1. ScCoPb in P6$_3$/mmc: DFT (r2SCAN) cell volume 112.3 Å³, number of atoms in the cell 6, volume per atom 18.72 Å³
2. gamma-MoC in P-6m2: DFT (r2SCAN) cell volume (2 atoms) 20.68 Å³
3. PtRhCo$_2$ in R-3m: DFT-PBE cell volume (hexagonal axes, 12 atoms) 159.0 Å³
4. Sc$_4$AlInN$_6$ in C2/m: CHGNet 0.3.0 (machine-learned potential) cell volume (24 atoms) 268.3 Å³
5. LaIr2Ga2 in P4/nmm: HSEsol cell volume 184.2 Å³, number of atoms in the cell 10
6. ordered Mg$_{0.4}$Zn$_{0.6}$S in R3m: PET-MAD-S 1.6 (machine-learned potential) cell volume (hexagonal axes, 30 atoms) 623.6 Å³
7. Ag2Te3 in R-3m: r2SCAN+rVV10 cell volume (hexagonal axes, 15 atoms) 381.0 Å³
8. fluorite-type BaF$_2$: r2SCAN+rVV10 cell volume (Z = 4) 238.5 Å³
9. In$_5$GaN$_5$As in P3m1: vdW-DF2 cell volume 221.3 Å³, number of atoms in the cell 12
10. LiFe4(PO4)4 in C2: r2SCAN+U cell volume (100 atoms) 1064 Å³, volume per atom 10.64 Å³
11. ZrTiCo$_2$Cu$_2$In$_2$ in P-4m2: r2SCAN+SOC cell volume 119.7 Å³, number of formula units Z 1
12. Ge2Mg2SeTe3 in P3m1: rev-vdW-DF2 cell volume 256.4 Å³, number of atoms in the cell 8, volume per atom 32.05 Å³
13. Mg$_3$BiSb in P3m1: DFT (r2SCAN) cell volume 135.1 Å³, number of atoms in the cell 5, volume per atom 27.02 Å³
14. ordered TiMo$_{0.5}$W$_{0.5}$Ag$_3$Al$_3$ in Fmmm: EAM (force field) cell volume 1100 Å³, number of atoms in the cell 64
15. Zn$_3$S$_2$Se in R3: SevenNet-0 (machine-learned potential) cell volume (hexagonal axes) 768.5 Å³, number of formula units Z 6, volume per atom 21.35 Å³
16. wurtzite-stannite Cu$_2$MgSiSe$_4$: DFT (r2SCAN) cell volume (Z = 2) 351.4 Å³